First-principles data

V2TaSn [Cmcm]
functional: PBEsol
conventional cell volume (Z = 4): 254.1 Å³

In5GaN6 [P31m]
functional: GFN1-xTB (tight binding)
volume of the conventional unit cell (Z = 1): 198.2 Å³

BaSb2O6 [P-31m]
functional: PBEsol
unit cell volume (Z = 1): 142.9 Å³

FeSi-type osmium monosilicide
functional: PET-MAD-S 1.6 (machine-learned potential)
cell volume V (Z = 4): 107.5 Å³

Ca2PdAu [Cmmm]
functional: vdW-DF3-opt1
cell volume: 174.5 Å³
number of atoms in the cell: 8
volume per atom: 21.82 Å³

Cu2Al [C2/m]
functional: EAM (force field)
remark: doubtful: it relaxed to a cell whose proportions differ from the given one's by over 8%
unit cell volume (12 atoms): 162.5 Å³

Cs3NaHg2H8 [P-3m1]
functional: r2SCAN
unit cell volume: 296.5 Å³
number of formula units Z: 1

GeBiInSe4 [I-4m2]
functional: PBE
conventional cell volume (14 atoms): 379.5 Å³

PbAl2Ti2O8 [P-3]
functional: r2SCAN
unit-cell volume (Z = 1): 200.5 Å³
volume per atom: 15.42 Å³

Hf2AlSi2 [P4/mbm]
functional: r2SCAN
cell volume (10 atoms): 166.1 Å³

CrPd3Au [C2/c]
functional: r2SCAN
cell volume V: 307.0 Å³
number of atoms in the cell: 20

AsSeCl [C2/m]
functional: PET-OMat-S+D3(BJ) (machine-learned potential)
unit cell volume (Z = 4): 292.1 Å³
volume per atom: 24.34 Å³

Bi4Se2S [R-3m]
functional: optB86b-vdW
cell volume V (hexagonal axes): 624.3 Å³
number of formula units Z: 3

rutile zinc(II) fluoride
functional: PBE
unit cell volume (Z = 2): 72.94 Å³
volume per atom: 12.16 Å³

potassium ferrate(V) [I-42m]
functional: PBE
unit cell volume (Z = 2): 310.9 Å³
volume per atom: 19.43 Å³

SnWO5 [Pmn2_1]
functional: CHGNet 0.3.0 (machine-learned potential)
conventional cell volume: 204.3 Å³
number of atoms in the cell: 14

Ba2CrMoF6 [I4/mmm]
functional: PBE
cell volume V: 381.8 Å³
number of formula units Z: 2

YNb2O5N [Pnma]
functional: r2SCAN
unit cell volume: 439.9 Å³
number of atoms in the cell: 36
volume per atom: 12.22 Å³

Rb2ZnGeTe4 [I-42m]
functional: r2SCAN
volume of the conventional unit cell (Z = 2): 555.5 Å³

YGaAl3N5 [Imm2]
functional: LDA
volume of the unit cell (Z = 2): 232.7 Å³
volume per atom: 11.64 Å³

Heusler MnFe2Si
functional: PBEsol
unit-cell volume: 168.3 Å³
number of atoms in the cell: 16

FeSi-type RuSi [P213]
functional: PBEsol
volume of the conventional unit cell: 103.2 Å³
number of atoms in the cell: 8

Th3Ni3Sb4 [I-43d]
functional: r²SCAN+rVV10
unit cell volume: 878.8 Å³
number of atoms in the cell: 40

U2BC [P2_1/m]
functional: r2SCAN
volume of the unit cell: 114.6 Å³
number of atoms in the cell: 8
volume per atom: 14.32 Å³